1. tetragonal CuGe2SiP4 (space group I-42m): r2SCAN formation energy -0.09 eV per atom
2. Zn2IBr3 (space group Pmm2): r2SCAN+rVV10 formation energy -0.92 eV per atom
3. tetragonal Fe3Rh2Pd intermetallic (space group P4/mmm): r2SCAN formation energy -0.16 eV per atom
4. Pb2LaF11 (space group Ibam): r2SCAN formation energy -2.75 eV per atom
5. GdFe3(BO3)4 (space group P3121): r2SCAN+U formation energy -2.49 eV per atom
6. tetragonal Ti4NiZn5 intermetallic (space group P4/mmm): r2SCAN formation energy -0.25 eV per atom
7. defect chalcopyrite Ga2HgS4: revPBE formation energy -0.48 eV per atom
8. SrGa4O7 (space group C2/c): mBEEF (remark: doubtful: it includes the strain energy of another functional's geometry) formation energy -2.36 eV per atom